Computed values

CuAl$_{7}$ (C2/m, No. 12) by PET-OMat-S (machine-learned potential) -> unit cell volume 251.7 Å³, number of atoms in the cell 16
MoCrAs$_{3}$P (Cm, No. 8) by PET-OMat-S (machine-learned potential) -> unit cell volume 186.8 Å³, number of formula units Z 2
PtCuGa (F$\bar{4}$3m, No. 216) by PBEsol -> unit cell volume 184.9 Å³, number of formula units Z 4, volume per atom 15.41 Å³
orthorhombic ZnGeN2 (Pna21) by PBE -> unit cell volume (Z = 4) 187.9 Å³, volume per atom 11.74 Å³
Na$_{2}$CaGe (Fm$\bar{3}$m, No. 225) by HSEsol -> unit cell volume (16 atoms) 376.3 Å³
MoSTe (R3m, No. 160) by LDA -> unit cell volume (hexagonal axes) 181.8 Å³, number of atoms in the cell 9
BeHgZnTe$_{3}$ (Imm2, No. 44) by r2SCAN -> unit cell volume (12 atoms) 343.1 Å³, volume per atom 28.59 Å³
BaGdO$_{2}$ (R$\bar{3}$m, No. 166) by SevenNet-l3i5 (machine-learned potential) -> unit cell volume (hexagonal axes) 220.7 Å³, number of formula units Z 3
BaZn (Cmcm, No. 63) by r2SCAN+SOC -> unit cell volume 278.6 Å³, number of formula units Z 4
Cd$_{2}$SeTe (R$\bar{3}$m, No. 166) by PBE -> unit cell volume (hexagonal axes) 314.9 Å³, number of formula units Z 3
TiRe (Pm-3m) by PBEsol -> unit cell volume 29.28 Å³, number of formula units Z 1
CdMoN$_{2}$ (P6$_{3}$/mmc, No. 194) by r2SCAN -> unit cell volume (Z = 2) 90.02 Å³, volume per atom 11.25 Å³